Crystal; Theory; Remark; Formation energy [eV/atom]
amorphous Si73Al20Ta7 oxide; r2SCAN; a learned potential made the glass; -2.938
aluminum silicon oxynitride glass (Si/(Al+Si) = 0.45, N/(N+O) = 0.36); r2SCAN; a learned potential made the glass; -2.267
amorphous Si81Y19 oxynitride with 34% N; r2SCAN; a learned potential made the glass; -2.356
Ga0.15Sb0.1Te0.75 glass; r2SCAN+D3; a learned potential made the glass; -0.075